magnesium lutetium bismuth oxide Mg2LuBiO6 (#146) / DFT (LDA) / computed Eg (direct) 1.798 eV
R-3c LaAlO3(11-20), distorted by relaxation, on Fm-3m TiN(100) / r2SCAN+rVV10 (remark: carriers leaked into the film; this method missed its lab check) / film electronic permittivity (out-of-plane) 4.47
In7GaSe5S3, substitutional Sn on the In site (site 1 of 7) in a sheet, 1 out of 14 / r2SCAN+D3(BJ)-ATM / ΔE_sub 1.6 eV
CrB-type NbB (Cmcm) / DFT-r2SCAN / density of electronic states at εF 0.23 per eV per atom
ordered PuIn0.5Ga0.5 (#123) / DFT-r2SCAN (remark: doubtful: it relaxed to a cell whose proportions differ from the given one's by over 8%) / volume 24 Å3/atom
intermetallic Ba6Mg19Al4 (#216) / DFT-r2SCAN (remark: the magnetic order is undecided) / highest magnetic moment on any atom 0.03 μB / μ_0M_s 0.01 T / abs(P(EF)) 3 %
Rb3K5H8 (R-3m) / DFT-r2SCAN / mean Bader atomic volume of rubidium 31.3 Å3 / mean Bader atomic volume of potassium 24.6 Å3 / mean Bader atomic volume of hydrogen 21.5 Å3
intermetallic Ni2BeZn (#123), partner: GaN(10-10), face: (1 0 3) / r2SCAN with HSE06's edges / r2SCAN electron SBH in contact with GaN(10−10) using band edges from HSE06 1.29 eV / p-type Schottky barrier height on GaN(10−10) (r2SCAN with HSE06 band edges) 1.90 eV
CaMnSi2O6 (010) (#15), 2 O termination above Ca / r2SCAN+U / specific surface energy 1.0 J/m^2
intermetallic NiPd2Fe (#123) / EAM (force field) / volume 13 Å3/atom
hexagonal Yb3Si5(10-10) grown on cubic LaMg2(100) / r2SCAN+rVV10 / work of interfacial separation 2.01 J/m^2 / minimum atom–atom distance between film and substrate 2.70 Å / ΔΦ (Yb3Si5 relative to LaMg2) 1.24 eV
intermetallic Ca2La3 (#166) / DFT-r2SCAN / CIELAB lightness L* 85 / CIE 1976 a* coordinate 1 / CIE b* 1 / chroma (C*ab) 1
rubidium chromium fluoride Rb2CrF6 (#225) / r2SCAN+U and HSE06 / maximum polar-mode LO frequency ωLO 673 cm^-1
intermetallic Rh2PtCu (#119) / DFT-r2SCAN / bare conduction-electron plasma energy Ep 4.93 eV / lowest principal unscreened plasma frequency 3.31 eV / negative of the ratio of the real to the imaginary part of the permittivity at 633 nm 0.80 / total solar absorptance of an opaque surface 24 % / visible transmittance T_vis at a film thickness of 10 nm 12 % / hyperbolic spectral bandwidth Δ(ħω) 0.00 eV
LaHBr2 (#194), 600 K / r2SCAN+rVV10 / median group velocity vg of the heat carriers in the direction of maximum thermal conductivity 1.9 km/s / median lifetime of the phonons responsible for heat conduction along the easiest heat-flow direction 7.1 ps
HgH4TeO6 (Pna21) / r2SCAN+rVV10 / G-modulus 23.4 GPa / Young's modulus 60.7 GPa / transverse contraction ratio 0.30 / volumetric mass density 5.61 g/cm3 / B 47.3 GPa / universal anisotropic index 0.51
gallium sesquiselenide (#109) / r2SCAN+rVV10 / vib. free energy (50 K) 29 meV atom⁻¹ / vib. free energy (100 K) 23 meV atom⁻¹ / vib. free energy (200 K) 1 meV atom⁻¹ / vib. free energy (298 K) -33 meV atom⁻¹ / vib. free energy (600 K) -178 meV atom⁻¹ / vib. free energy (1000 K) -430 meV atom⁻¹
gallium aluminum germanide GaAlGe, thin (110)-oriented layer, around 11 Å in thickness, indices relative to the ordered structure's axes, outermost Al exchanged for Mg / WC / average DOS within approximately ±0.2 eV of the Fermi level 0.376 states/eV per atom
Sc2S2BrI (#25) / DFT (LDA) / hole eff. mass (directional harmonic avg.) 0.447 mₑ
Na4MgSi2Se6 (C2) / DFT-r2SCAN / elastic constant C44 17.1 GPa / elastic constant C55 22.3 GPa / elastic constant C66 20.3 GPa / elastic constant C15 -0.7 GPa / elastic constant C25 2.9 GPa / elastic constant C35 -0.2 GPa
TlLu(CO3)2 (C2/c) / r2SCAN shifted to the HSE06 gap / refractive index (589 nm, 27° from c) 1.72 / real part of the refractive index for E ∥ b at 589 nm 1.85 / index of refraction at 589 nm along a principal axis tilted 46° from a 1.87
intermetallic Cr4Ru (#87) / DFT-r2SCAN / chromium electric field gradient (Vzz) -0.74 ×10²¹ V/m² / asymmetry parameter η of the Cr EFG tensor 0.85 / magnitude of CQ(Cr) 2.67 MHz / position of the highest-frequency peak in the chromium NQR spectrum 1.49 MHz / ruthenium electric field gradient (Vzz) 4.04 ×10²¹ V/m² / asymmetry parameter η of the Ru EFG tensor 0.00
intermetallic MoPdAu (#107) / DFT-r2SCAN / plasma energy 6.17 eV / r.m.s. Fermi speed 5.93 ×10⁵ m/s / ρ0 × λ 8.15 ×10⁻¹⁶ Ω m² / minimum unscreened plasma frequency 5.64 eV / largest principal plasma frequency 6.42 eV / figure of merit ρλ along the optimal transport axis 7.45 ×10⁻¹⁶ Ω m²
K2TeBrCl5 (#107), under uniaxial strain of +1.2% in the [100] direction / DFT-PBEsol / volume 29 Å3/atom
bcc Nb(100) grown on hexagonal WC(10-10) / r2SCAN+rVV10 / work of interfacial separation 5.23 J/m^2 / minimum atom–atom distance between film and substrate 2.07 Å / ΔΦ (Nb relative to WC) -1.57 eV
ordered Hg0.5Zn0.5Te (100) (#33), 11.5 Å thin film / DFT-HSE06 / VBM depth below vacuum 5.5 eV
Ca2ScO3 (Immm) / vdW-DF-cx / volumetric mass density 3.85 g/cm3 / E_compound − E_competing phases 56 meV atom⁻¹ / DOS(EF) 0.27 per eV per atom
intermetallic Ni7Pt (111) (#225), Ni3Pt termination above 4 Ni and, on the other side, 4 Ni termination above Ni3Pt / DFT-r2SCAN / average surface energy of the two slab faces 1.99 J/m^2 / half the trace of the mean surface stress tensor (tensile positive) 2.3 N/m
vanadium cobalt phosphide V2Co12P7 (#174) / DFT-r2SCAN / density of electronic states at εF 0.23 per eV per atom
Y2NiRh3Ga4 (P-4m2) / DFT-r2SCAN / G-modulus 30.4 GPa / Young's modulus 84.8 GPa / transverse contraction ratio 0.39 / volumetric mass density 7.91 g/cm3 / B 133 GPa / universal anisotropic index 0.42
NaSr3TaS6 (R-3c) / DFT-r2SCAN / volume 24 Å3/atom
Ba3SiO (#74) / WC / volume 30 Å3/atom